Computed values

formula, space group, system, method, remark, result
Sb0.48Te0.35Se0.17 glass, -, -, r2SCAN+rVV10, a learned potential made the glass, mass density 5.74 g/cm³
In3AlSbAs3, R3m, -, PET-OMat-S (machine-learned potential), -, compression modulus 49 GPa
SrSc4Ni5, P4/mmm, -, r2SCAN, -, C11 142 GPa; C12 70.8 GPa; C13 58.8 GPa; C33 170 GPa; C44 33.9 GPa; C66 45.2 GPa
Cr2Mn3Al, P4/mmm, -, LDA, -, E_form -0.2 eV per atom
BiCuIrO6, Pc, -, r2SCAN, -, net magnetic moment μ 0.0 μB/atom
Heusler Fe2MnSi, -, "(100) face, terminated by MnSi over 2 Fe", r2SCAN, -, workfunction 3.5 eV
PbMn2Br6, C2/m, -, r2SCAN+U+rVV10, -, number of electrons in occupied 6s states per Pb atom 2.0; centroid of the occupied Pb 6s PDOS (E_VBM = 0) -6.55 eV; number of electrons in occupied 6p states per Pb atom 1.4; number of electrons in occupied 3d states per Mn atom 5.2; centroid of the occupied Mn 3d PDOS (E_VBM = 0) -3.32 eV; number of electrons in occupied 4p states per Br atom 5.5
SiAsTe3, R-3, -, r2SCAN+rVV10, -, C11 82.8 GPa; C12 22.8 GPa; C13 12.3 GPa; C33 28.7 GPa; C44 9.5 GPa; C14 0.0 GPa
Y2Ta2GeSi, P4mm, -, r2SCAN, -, shear modulus G 62.4 GPa; Young's modulus (Y) 158 GPa; lateral contraction ratio ν 0.27; ρ 8.48 g/cm³; bulk modulus (K) 112 GPa; elastic anisotropy index Aᵁ 1.9
PtSn(10-10) on top of Ta2C(0001), -, -, r2SCAN+rVV10, -, ideal work of separation (W_sep) 3.27 J m-2; shortest distance across the interface 2.66 Å; work function of PtSn minus that of Ta2C -0.509 eV
Sr2SbH, P4/nmm, -, r2SCAN+rVV10, -, phonon free energy Fph(50 K) 53 meV per atom; phonon free energy Fph(100 K) 48 meV per atom; phonon free energy Fph(200 K) 26 meV per atom; phonon free energy Fph(298 K) -4 meV per atom; phonon free energy Fph(600 K) -135 meV per atom; phonon free energy Fph(1000 K) -364 meV per atom
MnCo4Cd2In, Pmmm, -, SevenNet-l3i5 (machine-learned potential), doubtful: it relaxed to a cell whose proportions differ from the given one's by over 8%, isotropic shear modulus μ (Hill approximation) 34.84 GPa; Young's modulus E in the Hill approximation 95.30 GPa; Voigt-Reuss-Hill Poisson ratio ν_VRH 0.368; longitudinal sound velocity vl (polycrystalline) 4.323 km/s; transverse acoustic velocity vT in polycrystalline form 1.977 km/s; ΘD (elastic) 270.9 K
HgCd2Te2Se, Cmc21, Hg vacancy, r2SCAN+rVV10 with HSE06 band edges, -, "zero-phonon energy for hole capture at a centre of charge -1 0.58 eV; Franck-Condon shift dFC for capture of a hole by a center of charge -1 0.19 eV; ⟨ħω⟩ (h⁺ capture, initial q = -1) 3 meV; S (Huang–Rhys, lower bound) for h⁺ capture at q = -1 61.2; classical activation barrier to radiationless hole capture at a centre of charge -1 0.20 eV; peak emission energy Eem for hole capture at charge -1 (if radiative) 0.39 eV"
Zr2Rh2Sn, P4/mbm, -, r2SCAN, -, D(EF) with spin-orbit interaction 0.46 per eV per atom
K4UO5, P-1, holes, r2SCAN + spin-orbit coupling, "The holes are so heavy that they may hop rather than move in bands, which the calculation assumes", thermopower at 600 K for a doping level of 1e+18 cm⁻³ 806 uV/K; thermopower at 600 K for a doping level of 1e+19 cm⁻³ 608 uV/K; thermopower at 600 K for a doping level of 1e+20 cm⁻³ 409 uV/K; thermopower at 600 K for a doping level of 1e+21 cm⁻³ 208 uV/K
Hf5Ga3/Si(100) stack, -, -, r2SCAN with HSE06 band edges, this method failed its lab check, n-SBH 0.43 eV; p-SBH 0.68 eV
C10H8ClP3, P-1, -, r2SCAN+D3(BJ), without LO-TO splitting, ω_max(Γ) 3208 cm-1
NbMoS4, P-3m1, -, r2SCAN+rVV10, -, atomic volume 19 Å^3/atom
Mg5Au2Ge, Pbam, -, r2SCAN, -, atomic volume 19 Å^3/atom
Sc3Ni2Sn4, C2/m, -, r2SCAN, -, unscreened plasma energy of the conduction electrons 2.92 eV; lowest of the three principal unscreened plasma energies 1.94 eV; position of the lowest plasmon resonance 14.46 eV; solar absorptance of an opaque sample 48 %; T_vis of a 10 nm film 23 %; bandwidth of hyperbolic dispersion 0.00 eV
CsTi3Si2O(PO4)6, C2/c, -, r2SCAN+U, -, b-axis electron effective mass 11 m₀; a-axis electron effective mass 12 m₀
BiGaZrO5, C2/c, valence-band holes, HSE06 + spin-orbit coupling, -, thermopower at 900 K for a doping level of 1e+18 cm⁻³ 686 uV/K; thermopower at 900 K for a doping level of 1e+19 cm⁻³ 488 uV/K; thermopower at 900 K for a doping level of 1e+20 cm⁻³ 297 uV/K; thermopower at 900 K for a doping level of 1e+21 cm⁻³ 138 uV/K
Nb6AlGa, Pm-3, at the lattice parameters of Nb6AlSn, LDA (VWN), -, DOS within ~0.2 eV of EF 1.547 states/eV per atom
Ca3Cu2O4Br2, I4/mmm, -, r2SCAN+U+rVV10, -, principal EFG component Vzz at the Cu site -5.76 ×10²¹ V/m²; asymmetry parameter of the electric field gradient at Cu 0.00; magnitude of the Cu quadrupole coupling constant 30.7 MHz; highest-frequency Cu NQR line 15.3 MHz; principal EFG component Vzz at the O site 9.99 ×10²¹ V/m²; asymmetry parameter of the electric field gradient at O 0.31
ScMgPdCu, F-43m, -, r2SCAN, -, 3d-projected local density of states at the Fermi level per eV per scandium atom 1.15; 4d-projected local density of states at the Fermi level per eV per palladium atom 0.16; 3d-projected local density of states at the Fermi level per eV per copper atom 0.089
AuScO2, R-3m, (01-12) surface, r2SCAN, -, γ_surf 0.8 J m-2
CsDyS4, P4/nbm, interstitial H, r2SCAN+rVV10 with HSE06 band edges, 4f levels left out, (+1/−1) CTL above the VBM 0.34 eV; (+1/−1) CTL below the CBM 1.65 eV
Rb2NaAgTiSe4, C222, at 2 GPa, SevenNet-l3i5 (machine-learned potential), -, atomic volume 30 Å^3/atom
C28H16Cu2FeN12, P-1, "H vacancy, site 2i at 0.17 0.49 0.91", r2SCAN+rVV10 with HSE06 band edges, -, zero-phonon energy for hole capture at a centre of charge -1 1.67 eV; Franck-Condon shift dFC for capture of a hole by a center of charge -1 0.50 eV; peak emission energy Eem for hole capture at charge -1 (if radiative) 1.17 eV; photoluminescence linewidth at 300 K for recombination of a valence-band hole with the defect in charge state -1 0.40 eV
Cu3Mg3(AsO4)4, P21/c, -, r2SCAN+U, -, number of electrons in occupied 2p states per O atom 5.1; centroid of the occupied O 2p PDOS (E_VBM = 0) -2.80 eV
Ti2Se3, R-3c, (0001) in-plane biaxial strain of +1%, HISS, -, lowest zone-center optical phonon frequency (negative if imaginary) 96.46 cm-1
Bi2RuFeO6, P4/mmm, -, LDA, -, net magnetic moment μ 0.5 μB/atom